Calculations on Ti₄Co₃IrAs₄ (space group P4̄3m) with PBEsol (remark: doubtful: two programs disagree under PBEsol) yield an extinction coefficient at 589 nm of 1.488.